Computed values

formula & space group & system & theory & remark & result \\
\hline
wurtzite GaN & P63mc & Al on Ga's site next to interstitial Li & DFT-HSE06 & - & pair binding energy for ($\mathrm{Al_{Ga}}$-$\mathrm{Li_{i}}$)$^{•}$ from $\mathrm{Al_{Ga}}^{×}$ + $\mathrm{Li_{i}}^{•}$ (isolated defects minus complex) 0.00 eV \\
α-quartz silicon dioxide & - & ($\mathrm{F_{O}}$–$\mathrm{v_{O}}$) defect complex & DFT-HSE06 & the host may rearrange around F_O(0) & pair binding energy for neutral defects (isolated defects minus complex) 0.67 eV \\
alpha-aluminium oxide & R-3c, rhombohedral & ($\mathrm{La_{Al}}$–$\mathrm{Zn_{Al}}$) defect complex & PBE0 & - & pair binding energy for ($\mathrm{La_{Al}}$-$\mathrm{Zn_{Al}}$)$^{•}$ from $\mathrm{La_{Al}}^{•}$ + $\mathrm{Zn_{Al}}^{×}$ (isolated defects minus complex) 0.69 eV; pair binding energy for ($\mathrm{La_{Al}}$-$\mathrm{Zn_{Al}}$)$^{×}$ from $\mathrm{La_{Al}}^{×}$ + $\mathrm{Zn_{Al}}^{×}$ (isolated defects minus complex) 0.78 eV; pair binding energy for ($\mathrm{La_{Al}}$-$\mathrm{Zn_{Al}}$)′ from $\mathrm{La_{Al}}^{×}$ + $\mathrm{Zn_{Al}}$′ (isolated defects minus complex) 0.11 eV \\